DFT results

CsAg2F5 (I41md) was studied in r2SCAN+rVV10, where its heat of formation equals -1.70 eV atom⁻¹.
V4Ni5Sb5 (I-4) was studied in r2SCAN, where its net magnetic moment μ equals 0.00 Bohr magnetons per atom.